[HSE06] falottaite (MnC2O4·3H2O): calculated least direct gap = 4.27 eV
[HSE06] KCuSnSe3 (space group C2/c, No. 15): calculated least direct gap = 0.90 eV, calculated band gap with spin-orbit coupling = 0.84 eV [experimental value: band gap 1.04 eV]